{"compound": "InGa2Sn2", "space_group": "I4/mmm, #139", "method": "r2SCAN meta-GGA", "mean Bader charge (In) [e]": 0.36, "mean Bader charge (Ga) [e]": -0.14, "mean Bader charge (Sn) [e]": -0.04}
{"compound": "V5(PO4)2(P2O7)2", "space_group": "P21/c, #14", "method": "r2SCAN+U", "mean Bader charge (V) [e]": 1.96, "mean Bader charge (P) [e]": 3.89, "mean Bader charge (O) [e]": -1.51}
{"compound": "UAs", "space_group": "R-3m", "method": "r2SCAN meta-GGA", "mean Bader charge (U) [e]": 1.60, "mean Bader charge (As) [e]": -1.60}
{"compound": "Sr6In5", "space_group": "Immm", "method": "r2SCAN meta-GGA", "mean Bader charge (Sr) [e]": 1.26, "mean Bader charge (In) [e]": -1.51}
{"compound": "LaIrGa6", "space_group": "P4/mmm, #123", "method": "r2SCAN meta-GGA", "mean Bader charge (La) [e]": 1.46, "mean Bader charge (Ir) [e]": -1.42, "mean Bader charge (Ga) [e]": -0.01}
{"compound": "SrYAgBr6", "space_group": "P-31c, #163", "method": "r2SCAN+rVV10", "mean Bader charge (Ag) [e]": 0.54, "mean Bader charge (Sr) [e]": 1.61, "mean Bader charge (Y) [e]": 2.11, "mean Bader charge (Br) [e]": -0.71}
{"compound": "LaY2Al6", "space_group": "P6/mmm, #191", "method": "r2SCAN meta-GGA", "mean Bader charge (La) [e]": 1.12, "mean Bader charge (Y) [e]": 1.47, "mean Bader charge (Al) [e]": -0.68}
{"compound": "CdBeO2", "space_group": "I-42d, #122", "method": "r2SCAN meta-GGA", "mean Bader charge (Cd) [e]": 1.20, "mean Bader charge (Be) [e]": 1.76, "mean Bader charge (O) [e]": -1.48}
{"compound": "Sr4Ca3Zn", "space_group": "P4/mmm, #123", "method": "r2SCAN meta-GGA", "mean Bader charge (Sr) [e]": 0.94, "mean Bader charge (Ca) [e]": -0.65, "mean Bader charge (Zn) [e]": -1.71}
{"compound": "Fe5Pt6Ga", "space_group": "Immm, #71", "method": "r2SCAN meta-GGA", "mean Bader charge (Fe) [e]": 0.79, "mean Bader charge (Pt) [e]": -0.79, "mean Bader charge (Ga) [e]": 0.80}
{"compound": "Ti4AlBi2", "space_group": "I4/mcm, #140", "method": "r2SCAN meta-GGA", "mean Bader charge (Ti) [e]": 0.97, "mean Bader charge (Al) [e]": -1.32, "mean Bader charge (Bi) [e]": -1.28}
{"compound": "PtBi2S", "space_group": "R-3m", "method": "r2SCAN meta-GGA", "mean Bader charge (Pt) [e]": -0.96, "mean Bader charge (Bi) [e]": 0.91, "mean Bader charge (S) [e]": -0.86}
{"compound": "La12Ni6Ge", "space_group": "Im-3", "method": "r2SCAN meta-GGA", "mean Bader charge (La) [e]": 0.88, "mean Bader charge (Ni) [e]": -1.37, "mean Bader charge (Ge) [e]": -1.93}
{"compound": "low-cristobalite GaPO4", "method": "r2SCAN meta-GGA", "mean Bader charge (Ga) [e]": 2.07, "mean Bader charge (P) [e]": 3.91, "mean Bader charge (O) [e]": -1.50}
{"compound": "BaMg2Ag2Ga2", "space_group": "R-3m, #166", "method": "r2SCAN meta-GGA", "mean Bader charge (Ba) [e]": 1.24, "mean Bader charge (Mg) [e]": 1.49, "mean Bader charge (Ag) [e]": -1.10, "mean Bader charge (Ga) [e]": -1.01}
{"compound": "Th3Co3Sb4", "space_group": "I-43d, #220", "method": "r2SCAN meta-GGA", "mean Bader charge (Th) [e]": 1.67, "mean Bader charge (Co) [e]": -0.60, "mean Bader charge (Sb) [e]": -0.80}
{"compound": "SnB2S4", "space_group": "P21/c, #14", "method": "r2SCAN meta-GGA", "mean Bader charge (Sn) [e]": 1.14, "mean Bader charge (B) [e]": 1.64, "mean Bader charge (S) [e]": -1.10}
{"compound": "Ti3Ni2Pd2As4", "space_group": "Pm, #6", "method": "r2SCAN meta-GGA", "mean Bader charge (Ti) [e]": 1.46, "mean Bader charge (Ni) [e]": -0.13, "mean Bader charge (Pd) [e]": -0.41, "mean Bader charge (As) [e]": -0.82}
{"compound": "La2Ni3Cu", "space_group": "Fmmm", "method": "r2SCAN meta-GGA", "mean Bader charge (La) [e]": 1.43, "mean Bader charge (Ni) [e]": -0.75, "mean Bader charge (Cu) [e]": -0.62}
{"compound": "Ca6P2N", "space_group": "P21/c, #14", "method": "r2SCAN+rVV10", "mean Bader charge (Ca) [e]": 1.26, "mean Bader charge (P) [e]": -2.29, "mean Bader charge (N) [e]": -2.06}
{"compound": "Ti2Fe2Co2InGa", "space_group": "P-4m2, #115", "method": "r2SCAN meta-GGA", "mean Bader charge (Ti) [e]": 1.27, "mean Bader charge (Fe) [e]": -0.46, "mean Bader charge (Co) [e]": -0.67, "mean Bader charge (In) [e]": -0.14, "mean Bader charge (Ga) [e]": -0.14}
{"compound": "SrCa2Ag6", "space_group": "P6/mmm, #191", "method": "r2SCAN meta-GGA", "mean Bader charge (Sr) [e]": 1.37, "mean Bader charge (Ca) [e]": 1.42, "mean Bader charge (Ag) [e]": -0.70}
{"compound": "Rb2(O2)F2", "space_group": "P21/c, #14", "method": "r2SCAN meta-GGA", "mean Bader charge (Rb) [e]": 0.89, "mean Bader charge (O) [e]": -0.01, "mean Bader charge (F) [e]": -0.88}
{"compound": "BiCoO3", "space_group": "Pnma, #62", "method": "r2SCAN+U", "mean Bader charge (Bi) [e]": 1.99, "mean Bader charge (Co) [e]": 1.70, "mean Bader charge (O) [e]": -1.23}